Calculated properties

## zinc blende BeTe
PBEsol results
linear CTE α_avg (300 K): 7.366 10⁻⁶/K
Grüneisen parameter at room temperature: 0.864
C_p at room temperature: 41.30 J/(mol K)
S at 298.15 K: 52.70 J/(mol K)
experimental value: linear thermal expansion coefficient = 7.66 10⁻⁶/K (zinc blende, 300 K)